First-principles data

compound; functional; conduction offset (film less substrate) [eV]
rhombohedral GeSb2Te4(0001) with a zinc-blende ZnTe(111)B overlayer; r2SCAN+rVV10 with HSE06 band edges; 2.07